Computed values

CaYFe2O6 [Pmn2_1]
functional: HSE
calculated energy band gap: 1.14 eV

BaMg4Ag2 [R-3m]
functional: r²SCAN
calculated energy band gap: 0.00 eV

Eu2H2ICl [P4mm]
functional: HSE
calculated energy band gap: 2.51 eV

RbUS3 [Pm-3m]
functional: HSE
calculated energy band gap: 1.58 eV

C2H6KO10P2V2 [P-1]
functional: HSE
calculated energy band gap: 3.51 eV

rock-salt rubidium fluoride, structure relaxed at the r²SCAN level
functional: evGW0
calculated energy band gap: 10.39 eV
measured: band gap = 10.4 eV

Rh2ZnIn [P4/mmm], +2% biaxial strain in the (110) plane
functional: r²SCAN
calculated energy band gap: 0.00 eV

Sr3Ga2Sb4 [C2/c]
functional: HSE
calculated energy band gap: 0.50 eV

Tl2PbCeS4 [P2/m]
functional: HSE
calculated energy band gap: 0.86 eV

ZrVO4 [C2/m]
functional: HSE
calculated energy band gap: 3.11 eV

LaY2Al3O9 [Cm]
functional: HSE
calculated energy band gap: 3.73 eV

ordered Sn0.5Si0.5N [Ima2], external pressure of 10 GPa
functional: r²SCAN
calculated energy band gap: 0.37 eV

CdxPb1−xSe (x = 0.639) [P6_3mc], randomly substituted solid solution
functional: HSE
remark: The cell didn't keep the structure that is given, since its atoms moved up to 1.8 Å from their sites, so its values are those of a distorted form
calculated energy band gap: 1.87 eV

ordered BeGe0.5Si0.5P2 [I-4]
functional: DD-r2SCANH with spin-orbit coupling
calculated energy band gap: 1.60 eV

Hf8Ni [I4/mmm]
functional: AM05
calculated energy band gap: 0.00 eV

AsOF [Pna21], +2% uniaxial strain along [001]
functional: r2SCAN50
calculated energy band gap: 8.34 eV